First-principles data

Crystal & Symmetry & Functional & Remark & Result \\
\hline
Al1 La4 O12 Sc3 & P-1 & r2SCAN & - & conventional cell volume (20 atoms) 254.8 Å³ \\
LiZn2AlO4 & I-42m & r2SCAN & - & unit-cell volume 174.9 Å³; number of formula units Z 2 \\
AgBC4P4 & P-43m & r²SCAN+D4 & - & unit-cell volume (10 atoms) 268.9 Å³ \\
Ag1 Co2 Ti1 & P4/mmm & mBEEF & doubtful: it relaxed to a cell whose proportions differ from the given one's by over 8% & unit cell volume (Z = 1) 55.09 Å³ \\
Al1 C3 Cr2 Ti2 & P6_3/mmc & MACE-MPA-0 (machine-learned potential) & - & cell volume 169.3 Å³; number of atoms in the cell 16 \\
Mo1 N4 Ti1 Zr2 & P3m1 & PET-OMat-S (machine-learned potential) & - & volume of the conventional unit cell (8 atoms) 89.70 Å³ \\
C15 CaPt2 & - & r2SCAN & - & cell volume (Z = 8) 448.1 Å³; volume per atom 18.67 Å³ \\
Ba6Ni5O15 & R32 & r2SCAN & - & cell volume (hexagonal axes) 1088 Å³; number of formula units Z 3 \\
Gd1 Ni2 & Fd-3m & r2SCAN & - & cell volume 363.9 Å³; number of atoms in the cell 24 \\
Be2 Ga1 Li1 S4 & Pc & PBE & - & unit-cell volume (Z = 2) 273.1 Å³ \\
Ag1 As7 Mn6 O24 & P2_1/m & r²SCAN+U & - & conventional cell volume (76 atoms) 984.2 Å³ \\
Cu1 Hf1 Li3 Zn1 & R3m & r2SCAN & - & unit-cell volume (hexagonal axes, 18 atoms) 260.6 Å³ \\
Lu2 Ni2 Zn1 & Immm & r2SCAN & - & cell volume V 171.1 Å³; number of formula units Z 2; volume per atom 17.11 Å³ \\
Cd1 Se2 Sn1 & P3m1 & r²SCAN+rVV10 & - & unit-cell volume 247.0 Å³; number of atoms in the cell 8 \\
B1 Ir3 Li3 Nb2 & R3m & PET-OMat-S (machine-learned potential) & - & unit cell volume (hexagonal axes) 357.7 Å³; number of atoms in the cell 27 \\
C1 W1 & F-43m & PBE & - & unit cell volume 104.6 Å³; number of formula units Z 4 \\